First-principles data

Q: What does r2SCAN give for MnNi8Al2 (C2/m)?
A: The volume of the unit cell is 246.2 Å³ and the number of atoms in the cell is 22.

Q: What does HSE06 give for Y2IrPdC (P4/mmm)?
A: The volume of the conventional unit cell is 94.20 Å³ and the number of atoms in the cell is 5.

Task: estimate the r²SCAN+U+rVV10 result for CsW2Cl7 (P42/mmc).
Answer: volume of the conventional unit cell 510.4 Å³ and number of atoms in the cell 20

Q: What does r²SCAN+rVV10 give for Ga2ThCl6 (P21/c)?
A: The unit cell volume (Z = 2) is 525.1 Å³.